Simulation summary

We ran DFT-r2SCAN on Fe₂Co₁₃ (P1̄) and found that its formation energy from the elements is 0.00 eV atom⁻¹. When Na₂USiO₆ (P4₂/m) is calculated with DFT-r2SCAN, the formation energy from the elements is -2.89 eV atom⁻¹. When a cubic Ge(110)/ferroelectric orthorhombic HfO₂(110) stack is calculated with r2SCAN+rVV10, the work per unit area to separate the interface into two free surfaces is 1.15 J/m^2, the shortest film–substrate distance is 1.84 Å and the dipole potential step across the interface is 1.79 eV. When TcO(SO4) (C2/c) is calculated with r2SCAN shifted to the HSE06 gap, the long-wavelength refractive index is 2.19, the electronic contribution to the dielectric constant is 4.81, the refractive index at 589 nm is 2.44, the double refraction at long wavelengths is 0.571, the birefringence Δn at 589 nm is 0.911 and the direct absorption onset at α = 1 μm⁻¹ is 2.13 eV.